| formula | space group | theory | result |
|---|---|---|---|
| ZrNbCN | R3m | SevenNet-0 (machine-learned potential) | conventional cell volume (hexagonal axes) 143.3 Å³; number of atoms in the cell 12 |
| SrAgIn | Pnma | r²SCAN | cell volume (Z = 4) 325.7 Å³ |